According to r²SCAN, ThO2 (space group Pnma) has a unit cell volume (12 atoms) of 164.8 Å³ and a volume per atom of 13.73 Å³.
At the PBEsol level, Ge5STe4 (space group C2/m) shows a cell volume V of 483.5 Å³, a number of formula units Z of 2 and a volume per atom of 24.18 Å³.
According to HSE06, PdSe (space group P42/m) has a unit cell volume of 317.8 Å³, a number of atoms in the cell of 16 and a volume per atom of 19.86 Å³.
At the r²SCAN+U level, NiSeO3 (space group Pnma) shows a unit cell volume of 220.6 Å³ and a number of atoms in the cell of 20.
At the PBE+U level, Mn3AsO7 (space group R3m) shows a conventional cell volume (hexagonal axes) of 424.1 Å³ and a number of formula units Z of 3.
At the vdW-DF-C09 level, SnCdS2 (space group P4/mmm) shows a cell volume (Z = 1) of 87.46 Å³.
According to r²SCAN, TaNb2Ge6 (space group C222) has a cell volume V (18 atoms) of 290.1 Å³ and a volume per atom of 16.12 Å³.
At the r²SCAN level, BeZnS2 (space group Pmn21) shows a unit cell volume of 134.8 Å³, a number of formula units Z of 2 and a volume per atom of 16.85 Å³.
At the r²SCAN+rVV10 level, WSi2O7 (space group P21) shows a unit cell volume (Z = 2) of 260.4 Å³ and a volume per atom of 13.02 Å³.
According to MACE-MPA-0 (machine-learned potential), Nb2S5 (space group C2/m) has a unit cell volume (14 atoms) of 426.4 Å³.
At the PBEsol level, ZrTi3Se8 (space group P-4m2) shows a unit cell volume (12 atoms) of 269.1 Å³.
According to r²SCAN+rVV10, SrScBi (space group I4/mmm) has a unit cell volume of 376.8 Å³ and a number of formula units Z of 4.
According to MACE-MPA-0 (machine-learned potential), ZrPtAs2Cl2 (space group P2/m) has a unit cell volume of 138.6 Å³ and a number of atoms in the cell of 6.
At the r²SCAN+rVV10 level, Bi2Te2S (space group Pnma) shows a unit-cell volume (20 atoms) of 623.4 Å³.
According to r²SCAN, NaGe2SiP3 (space group Pmc21) has a conventional cell volume (14 atoms) of 309.3 Å³ and a volume per atom of 22.09 Å³.
At the PBEsol level, RbAsCl4 (space group C2) shows a unit cell volume of 382.7 Å³ and a number of atoms in the cell of 12.
According to r²SCAN+rVV10, RbMgAcCl6 (space group P-31c) has a unit cell volume of 585.2 Å³, a number of atoms in the cell of 18 and a volume per atom of 32.51 Å³.
At the PBE level, TbCoBeSi (space group Cmcm) shows a cell volume of 244.3 Å³, a number of atoms in the cell of 16 and a volume per atom of 15.27 Å³.
According to r²SCAN, Li31CmPO8Cl15 (space group P4mm) has a cell volume of 774.5 Å³, a number of atoms in the cell of 56 and a volume per atom of 13.83 Å³.
At the r²SCAN level, CrPt4Ga2 (space group P2/m) shows a unit cell volume (Z = 2) of 206.6 Å³.
At the r²SCAN level, Fe2WAl (space group Fm-3m) shows a unit cell volume (Z = 4) of 204.2 Å³.
At the LDA level, OsGe (space group P213) shows a unit cell volume of 116.1 Å³ and a number of formula units Z of 4.
At the LDA level, Cd2BaP2 (space group I4/mmm) shows a unit cell volume of 229.9 Å³ and a number of atoms in the cell of 10.
According to WC, TaNbP2 (space group Imm2) has a conventional cell volume of 375.2 Å³, a number of formula units Z of 6 and a volume per atom of 15.63 Å³.